DFT results

Task: estimate the PET-OMat-S (machine-learned potential) result for zinc-blende SiGe (F-43m, no. 216).
Answer: cell volume V 175.6 Å³, number of formula units Z 4 and volume per atom 21.95 Å³

Task: estimate the PBEsol result for MgCdCu<sub>4</sub>Si<sub>2</sub>Se<sub>8</sub> (Pm, no. 6).
Answer: cell volume V 349.1 Å³ and number of atoms in the cell 16

Task: estimate the r2SCAN result for ScNi<sub>4</sub>Si (Cmmm, no. 65).
Answer: cell volume V 150.0 Å³ and number of formula units Z 2

Q: What does r2SCAN give for La<sub>5</sub>Mg<sub>4</sub>Ag<sub>4</sub> (I4/m, no. 87)?
A: The cell volume V is 708.2 Å³ and the number of formula units Z is 2.

Q: What does HSE06 give for CdScRhPt (F-43m, no. 216)?
A: The cell volume V is 266.5 Å³ and the number of atoms in the cell is 16.

Task: estimate the PBE+D3(BJ) result for WMoTe2Se2 (Pm).
Answer: cell volume V 264.3 Å³, number of atoms in the cell 12 and volume per atom 22.03 Å³

Q: What does HSE06 give for Ca<sub>3</sub>CrN<sub>4</sub> (Pmn2<sub>1</sub>, no. 31)?
A: The cell volume V is 246.7 Å³ and the number of formula units Z is 2.

Task: estimate the r2SCAN result for lithium thorium rhenium oxide (Li2ThRe2O7) (I4/mmm, tetragonal).
Answer: cell volume V (24 atoms) 284.2 Å³

Task: estimate the PBEsol result for Ag<sub>2</sub>BiGaS<sub>4</sub> (I-42m, no. 121).
Answer: cell volume V (Z = 2) 380.3 Å³

Task: estimate the HSEsol result for Ru<sub>3</sub>Ni<sub>3</sub>GeSi<sub>5</sub> (P4mm, no. 99).
Answer: cell volume V (12 atoms) 145.4 Å³ and volume per atom 12.11 Å³

Task: estimate the OFR2 result for YMo2B6 (P6/mmm).
Answer: cell volume V (Z = 1) 86.48 Å³

Q: What does r2SCAN give for CoNi<sub>4</sub>Zn<sub>2</sub>Si<sub>8</sub> (R-3m, no. 166)?
A: The cell volume V (hexagonal axes, 45 atoms) is 589.5 Å³.

Task: estimate the r2SCAN+D3(BJ) result for LuClI2 (P21/m).
Answer: cell volume V 274.9 Å³ and number of atoms in the cell 8

Task: estimate the rVV10 result for C<sub>4</sub>H<sub>12</sub>CuN<sub>2</sub>O<sub>4</sub> (P2<sub>1</sub>/c, no. 14).
Answer: cell volume V 385.1 Å³ and number of atoms in the cell 46

Q: What does HSE06 give for Ti<sub>3</sub>Ru<sub>3</sub>C<sub>4</sub> (P3m1, no. 156)?
A: The cell volume V is 121.6 Å³ and the number of atoms in the cell is 10.

Task: estimate the r2SCAN result for ScCu<sub>2</sub>Ga<sub>3</sub> (Immm, no. 71).
Answer: cell volume V 374.4 Å³ and number of atoms in the cell 24

Q: What does r2SCAN+rVV10 give for ScAsS<sub>3</sub> (P2<sub>1</sub>/m, no. 11)?
A: The cell volume V (Z = 2) is 219.4 Å³ and the volume per atom is 21.94 Å³.

Q: What does PBEsol give for zinc-blende YN?
A: The cell volume V is 142.8 Å³, the number of atoms in the cell is 8 and the volume per atom is 17.85 Å³.

Q: What does PBE give for In2CO (R-3m)?
A: The cell volume V (hexagonal axes, Z = 3) is 167.4 Å³ and the volume per atom is 13.95 Å³.

Q: What does r2SCAN+D3(BJ) give for HfPt4S4Se6 (Cm)?
A: The cell volume V (30 atoms) is 646.2 Å³.

Task: estimate the ADP (force field) result for Nb.
Answer: cell volume V 35.45 Å³, number of atoms in the cell 2 and volume per atom 17.72 Å³

Q: What does r2SCAN+U give for pyrochlore Y<sub>2</sub>Mn<sub>2</sub>O<sub>7</sub>?
A: The cell volume V (Z = 8) is 974.2 Å³.

Q: What does PET-OMAD-S (machine-learned potential) give for Cd<sub>4</sub>SSe<sub>2</sub>Te (I-42m, no. 121)?
A: The cell volume V (16 atoms) is 457.7 Å³.

Q: What does LDA give for SrCaHg<sub>2</sub>O<sub>4</sub> (R-3m, no. 166)?
A: The cell volume V (hexagonal axes, 24 atoms) is 422.2 Å³.

Q: What does r2SCAN give for CaC (C2/c, no. 15)?
A: The cell volume V (Z = 12) is 543.1 Å³.

Task: estimate the PBE0 result for C15 ZrCr2 (Fd-3m).
Answer: cell volume V 432.7 Å³ and number of atoms in the cell 24

Task: estimate the PBE+D3 result for Sr2CuO2I2 (I4/mmm).
Answer: cell volume V 330.0 Å³ and number of formula units Z 2

Task: estimate the r2SCAN+rVV10 result for La<sub>4</sub>GaSe<sub>3</sub> (Pm-3m, no. 221).
Answer: cell volume V (8 atoms) 229.9 Å³

Task: estimate the SevenNet-0 (machine-learned potential) result for BaTaO3 (Pm-3m).
Answer: cell volume V (5 atoms) 70.89 Å³

Task: estimate the r2SCAN result for Cd<sub>3</sub>In<sub>2</sub>GaSb<sub>3</sub>S<sub>3</sub> (Cm, no. 8).
Answer: cell volume V 703.0 Å³, number of formula units Z 2 and volume per atom 29.29 Å³

Task: estimate the rMS-RPBEl result for CuAs (P-3m1, no. 164).
Answer: cell volume V (4 atoms) 70.38 Å³ and volume per atom 17.60 Å³

Q: What does TM give for NiB (Cmcm)?
A: The cell volume V is 62.72 Å³, the number of atoms in the cell is 8 and the volume per atom is 7.840 Å³.